Calculated properties

Task: estimate the HSE result for Zr6CN4O (C2, #5).
Answer: computed Eg 0.0 eV

Task: estimate the r²SCAN+U result for GeVO(PO4) (P-1).
Answer: bulk modulus K 42 GPa

Task: estimate the r²SCAN result for HfZr4Nb2N7 (Cm).
Answer: near-Fermi-level density of states (DOS, window half-width ≈ 0.4 eV) 0.338 states/eV per atom

Task: estimate the r²SCAN + spin-orbit coupling result for Sb2Se2S (R-3m, #166) (remark: The undoped crystal's own electrons and holes change the coefficient by 10 μV/K or more up to 10¹⁸ per cm³ at 300 K, up to 10¹⁹ at 600 K and up to 10²⁰ at 900 K, and the second set's often at heavier doping and lower temperature too. Those values hang on the gap, and on giving electrons and holes the same relaxation time. r2SCAN usually makes a gap too narrow. HSE06 gives these bands a gap of 0.18 eV).
Answer: intrinsic carrier concentration at room temperature 3.4e+17 per cm³, intrinsic carrier concentration at 600 K 2.5e+18 per cm³ and intrinsic carrier concentration at 900 K 9.4e+18 per cm³

Q: What does r²SCAN give for Ni2Bi3Te (C2/m, #12)?
A: The density of states at the Fermi level is 0.38 per eV per atom.

Q: What does HSE give for C4H18Ca2Cl4O8 (P21/c)?
A: The computed Eg is 6.8 eV.

Task: estimate the r²SCAN+rVV10 result for Y2SbTe (R-3m, #166).
Answer: mean atomic volume 29 Å³/atom

Q: What does HSE give for Ag3IrI2F6 (C2/m, #12)?
A: The computed Eg is 0.3 eV.

Q: What does r²SCAN+U give for MnInF3 (Ama2, #40)?
A: The effective mass of electrons is 0.60 m₀.

Task: estimate the SG4 result for Sn5CdTe6 (C2/m, #12) (+1% uniaxial deformation along [010]).
Answer: mean atomic volume 30 Å³/atom

Task: estimate the r²SCAN+rVV10 result for CsHBr2 (I4/mcm, #140).
Answer: absolute value of the nuclear quadrupole coupling constant of hydrogen 0.034 MHz, highest-frequency H NQR line 0.026 MHz, electric field gradient Vzz at Br 27.3 ×10²¹ V/m², EFG asymmetry (Br) 0.03, absolute value of the nuclear quadrupole coupling constant of bromine 204 MHz and highest-frequency Br NQR line 102 MHz

Q: What does r²SCAN+rVV10 give for CaLa6Te8 (Fm-3m, #225)?
A: The shear modulus of elasticity is 26.1 GPa, the modulus of elasticity in tension is 66.9 GPa, the negative ratio of transverse to axial strain is 0.28, the density is 5.89 g/cm^3, the incompressibility K is 51.4 GPa and the universal elastic anisotropy (AU) is 2.9.

Task: estimate the r²SCAN result for Ni4InSn2Sb (Pmm2, #25).
Answer: bulk modulus K 120 GPa

Task: estimate the SevenNet-0+D3(BJ) (machine-learned potential) result for In2Ga2S3Se (Cm, #8) (biaxial ε∥ = +1%, (100) plane).
Answer: mean atomic volume 25 Å³/atom

Q: What does GGA-PBEsol give for Sr2IrGe (R3m, #160)?
A: The lowest zone-center optical phonon frequency (negative if imaginary) is 76.44 cm^-1, the phonon-induced electrical resistivity parallel to the basal plane at room temperature is 25.16 uOhm cm, the phonon-limited electrical resistivity ρc at room temperature is 95.63 uOhm cm, the electron-phonon mass enhancement parameter λ is 0.453 and the 300 K electron mean free path is 5.688 nm.

Task: estimate the HSE result for SrGeS2 (C2/m, #12).
Answer: computed Eg 0.9 eV

Task: estimate the r²SCAN result for Y2HfInN (P4/mmm, #123).
Answer: real dielectric function ε1(633 nm) 5.5 and imaginary permittivity ε″ at 633 nm 23

Task: estimate the GGA-PBEsol result for Co2Ni7 (P-31m, #162).
Answer: near-Fermi-level density of states (DOS, window half-width ≈ 0.2 eV) 1.254 states/eV per atom, electron spin polarization in an energy window around EF -74.90 % and largest atomic spin magnetic moment 1.676 μ_B

Task: estimate the r²SCAN result for Ti3ON3 (I-43m).
Answer: average Bader volume of Ti 7.4 Å^3, average Bader volume of O 14.4 Å^3 and average Bader volume of N 12.7 Å^3

Q: What does r²SCAN give for BaAg3In2 (P6/mmm)?
A: The electric field gradient Vzz at In is -10.6 ×10²¹ V/m², the EFG asymmetry (In) is 0.00, the absolute value of the nuclear quadrupole coupling constant of indium is 197 MHz and the highest-frequency In NQR line is 32.8 MHz.

Q: What does r²SCAN give for RuIr2Ga3 (Cmmm, #65)?
A: The density of states at the Fermi energy including spin-orbit interaction is 0.19 per eV per atom.

Q: What does r²SCAN give for a (100)-oriented orthorhombic perovskite GdGaO3 surface (2 O termination above Gd)?
A: The filled surface-state position with respect to the VB maximum is 0.55 eV, the empty surface state depth below EC is 0.83 eV and the half the trace of the surface stress tensor (tensile positive) is 1.2 N/m.

Task: estimate the r²SCAN result for Pd2Bi (I4/mmm).
Answer: real dielectric function ε1(633 nm) -3.3 and imaginary permittivity ε″ at 633 nm 16

Task: estimate the LDA result for FeSi-type RuGe.
Answer: lowest zone-center optical phonon frequency (negative if imaginary) 118.3 cm^-1

Task: estimate the G0W0 from r²SCAN (with r²SCAN's spin-orbit coupling added) result for MgCdZnAs2 (P3m1, #156).
Answer: smallest direct bandgap in single-shot GW (G₀W₀) with spin–orbit effects 0.90 eV and computed minimum direct gap minus fundamental gap from G0W0 with spin-orbit coupling 0.27 eV

Q: What does HISS give for ScHgGaAl (Pmmm, #47) (remark: without LO-TO splitting)?
A: The highest Γ-point phonon frequency is 292 cm^-1.

Q: What does r²SCAN+rVV10 give for CaMg2SnCl8 (P2/m, #10)?
A: The mh* at 2° from [10−1] is 0.54 m₀, the hole effective mass along the b axis is 1.6 m₀ and the mh* at 5° from [101] is 12 m₀.

Q: What does r²SCAN give for orthorhombic perovskite YbVO3?
A: The shear modulus of elasticity is 85 GPa and the modulus of elasticity in tension is 223 GPa.

Q: What does r²SCAN give for YRuGa3 (Pm-3m)?
A: The Ga 4p electron count per atom (filled states) is 2.0 and the DOS-weighted average of E − EF over occupied Ga 4p states is -3.22 eV.

Q: What does r²SCAN give for FeInUS3 (Cmcm, #63)?
A: The plasma frequency is 1.80 eV, the Fermi velocity vF (rms) is 2.60 ×10⁵ m/s, the ρλ is 43.2 ×10⁻¹⁶ Ω m², the smallest principal plasma frequency is 0.46 eV, the ħω_p (max) is 2.64 eV and the electrical resistivity times electron mean free path (ρ·λ) for transport along the best axis is 20.5 ×10⁻¹⁶ Ω m².

Task: estimate the r²SCAN result for VMoAs4 (Cm, #8).
Answer: electric field gradient Vzz at V -2.52 ×10²¹ V/m², EFG asymmetry (V) 0.85, absolute value of the nuclear quadrupole coupling constant of vanadium 3.17 MHz, highest-frequency V NQR line 0.626 MHz, electric field gradient Vzz at Mo 5.67 ×10²¹ V/m² and EFG asymmetry (Mo) 0.77

Task: estimate the r²SCAN result for MgIn2Ga (R-3m, #166).
Answer: net magnetization 0.0 Bohr magnetons per atom